Computed values

At the PBEsol+DMFT level, the titanium nickel boride Ti2Ni6B (space group No. 225) shows a γ of 37.908 mJ/(mol K²). At the PBEsol+DMFT level, RhPt7 intermetallic (space group No. 225) (on the lattice of RhLi7) shows a γ of 42.312 mJ/(mol K²). According to PBEsol+DMFT, Mg2Sc2Co intermetallic (space group No. 139) has a γ of 13.950 mJ/(mol K²). According to PBEsol+DMFT, Heusler InMgNi2 (space group No. 225) has a γ of 6.512 mJ/(mol K²).